DFT results

monoclinic W2Nb4Ta3 (C2/m) / r2SCAN meta-GGA / real dielectric function ε1(633 nm) -0.78 / imaginary permittivity ε″ at 633 nm 19
cubic Al3GaAs4 (P-43m), gallium antisite on the aluminum site, under the most favorable growth conditions for the defect / r2SCAN with HSE06 band edges / charge-state 0 formation energy (EF at the VB maximum) 0.00 eV
trigonal La3TeS2 (P-3m1) / r2SCAN+rVV10 / unscreened Drude ħω_p 3.73 eV / energy of the lowest plasmon mode 11.48 eV / localised surface plasmon Q factor (−ε1/ε2) for 633 nm light 0.77 / absorptance averaged over the solar spectrum in the opaque limit 46 % / T_vis of a 10 nm film 76 % / spectral width of the indefinite-permittivity range 0.00 eV
hexagonal ScCaLiF6 (P-6) / r2SCAN meta-GGA / frequency of the lowest Γ-point optical mode (negative values denote imaginary frequencies) -141.4 cm-1 / direction-averaged optical dielectric constant 2.476 / polarization-averaged long-wavelength refractive index 1.573 / birefringence (ne − no) 0.039
stannite ZnCu2GeS4 (I-42m), (001) biaxial strain, ε = -0.5% / r2SCAN meta-GGA (remark: without LO-TO splitting) / highest-frequency Γ mode without LO–TO splitting 375 cm-1
monoclinic Nb3CaO8 (Cm) / r2SCAN meta-GGA / mass density 4.30 g/cm^3
amorphous Si84H8N8 at 2.337 g/cm³ / r2SCAN+rVV10 (remark: a learned potential made the glass) / E 117 GPa / average coordination number 3.92 / avg. bond length 2.278 Å / formation energy per atom 0.117 eV per atom / pressure (−Tr(σ)/3) 0.38 GPa
I-42d ZnSnAs2(110) on P4mm BaTiO3(100), fit 3 / r2SCAN+rVV10 with HSE06 band edges / valence band discontinuity ΔEv (positive if higher in ZnSnAs2) 2.36 eV / conduction band discontinuity ΔEc (positive if higher in ZnSnAs2) -0.286 eV